Pt2PoSe3 (#12)
functional: r²SCAN+rVV10
Pt 5d partial density of states at the Fermi level per eV per Pt atom: 0.051
Po 6p partial density of states at the Fermi level per eV per Po atom: 0.15
Se 4p partial density of states at the Fermi level per eV per Se atom: 0.11

Sc4RuGa3 (#123)
functional: DFT (r2SCAN)
Sc 3d partial density of states at the Fermi level per eV per Sc atom: 0.49
Ru 4d partial density of states at the Fermi level per eV per Ru atom: 0.12
Ga 4s partial density of states at the Fermi level per eV per Ga atom: 0.032
Ga 4p partial density of states at the Fermi level per eV per Ga atom: 0.16

In2SnBi (#99)
functional: r²SCAN+rVV10
In 5s partial density of states at the Fermi level per eV per In atom: 0.13
In 5p partial density of states at the Fermi level per eV per In atom: 0.30
Sn 5s partial density of states at the Fermi level per eV per Sn atom: 0.085
Sn 5p partial density of states at the Fermi level per eV per Sn atom: 0.46
Bi 6s partial density of states at the Fermi level per eV per Bi atom: 0.033
Bi 6p partial density of states at the Fermi level per eV per Bi atom: 0.54

Pd5BiTe (#123)
functional: DFT (r2SCAN)
Pd 4d partial density of states at the Fermi level per eV per Pd atom: 0.45
Bi 6s partial density of states at the Fermi level per eV per Bi atom: 0.19
Bi 6p partial density of states at the Fermi level per eV per Bi atom: 0.73
Te 5s partial density of states at the Fermi level per eV per Te atom: 0.19
Te 5p partial density of states at the Fermi level per eV per Te atom: 0.51